Simulation summary

| compound | space group | functional | unit cell volume (Z = 4) [Å³] | volume per atom [Å³] |
|---|---|---|---|---|
| θ-Al2Cu | I4/mcm | OFR2 | 171.9 | 14.32 |